According to r2SCAN, a neutral Ti vacancy in TiCuSi (Pnma) (Ti-rich) has a unrelaxed formation energy of 3.08 eV and a change of net moment of 0.0 μB. At the r2SCAN level, a neutral F vacancy in Ba3Sc(CO3)F7 (Cmcm) (site 4c at 0 0.89 0.25, F-rich) shows a unrelaxed formation energy of 6.60 eV and a change of net moment of 1 μB. According to r2SCAN, a neutral selenium-site vacancy in luberoite (Pt5Se4) (lattice site 4e, (x, y, z) = (0.49, 0.54, 0.36), at the Se-rich chemical potential) has a unrelaxed formation energy of 2.77 eV and a change of net moment of 0.0 μB. At the r2SCAN level, a neutral barium-site vacancy in BaIn2P4O14 (C2/c, monoclinic) (Ba-rich limit) shows a unrelaxed formation energy of 12.17 eV and a change of net moment of 2 μB. At the r2SCAN level, a neutral silver-site vacancy in Ag2Y (I4/mmm, tetragonal) (Ag-rich limit) shows a unrelaxed formation energy of 1.27 eV and a change of net moment of 0.0 μB. According to r2SCAN, a neutral germanium-site vacancy in stannite copper cadmium germanium selenide (I-42m, tetragonal) (Ge-rich limit) has a unrelaxed formation energy of 3.04 eV. According to r²SCAN+rVV10, a neutral Mg vacancy in MgCdGe2As4 (I-4) (Mg-rich) has a unrelaxed formation energy of 3.77 eV and a change of net moment of 0.0 μB. According to r2SCAN, a neutral vanadium-site vacancy in VIrO5 (C2/c, monoclinic) (V-rich limit) has a unrelaxed formation energy of 13.21 eV. At the r2SCAN level, a neutral phosphorus-site vacancy in RhPSe (P2_13, cubic) (P-rich limit) (remark: ends as Se on P's site beside a vacancy of Se) shows a unrelaxed formation energy of 3.88 eV. According to r2SCAN, a neutral oxygen-site vacancy in Cu2SrO3 (Cmmm, orthorhombic) (Wyckoff position 4j (0, 0.17, 0.5), O-rich limit) has a unrelaxed formation energy of 3.08 eV and a change of net moment of 0.0 μB. According to r²SCAN+rVV10, a neutral yttrium-site vacancy in ScY3Sb2 (Ibam, orthorhombic) (lattice site 4a (0 0 0.25), μ_Y at the Y-rich limit) has a unrelaxed formation energy of 1.42 eV and a change of net moment of -1.9 μB. According to r²SCAN+rVV10, a neutral sulfur-site vacancy in CdHg2S3 (Cc, monoclinic) (lattice site 4a (0.38 0.25 0.62), μ_S at the S-rich limit) has a unrelaxed formation energy of 2.14 eV and a change of net moment of 0.0 μB. According to r2SCAN, a neutral aluminum-site vacancy in Al2Zr3O (P4_132, cubic) (Al-rich limit) has a unrelaxed formation energy of 3.47 eV. According to r2SCAN, a neutral Ga vacancy in GaRuO4 (P21/c) (Ga-rich) has a unrelaxed formation energy of 9.03 eV. According to r2SCAN, a neutral indium-site vacancy in β-W-type InNb3 (In-rich limit) (remark: Another defect let the crystal relax to a form that is 4 meV per atom lower, so the crystal may be unstable, though in a metal so small a gain may come from the sampling of k-points) has a unrelaxed formation energy of 3.76 eV. At the r2SCAN level, a neutral carbon-site vacancy in Zr4CN3 (Pm-3m, cubic) (C-rich limit) shows a unrelaxed formation energy of 1.73 eV and a change of net moment of 0.0 μB.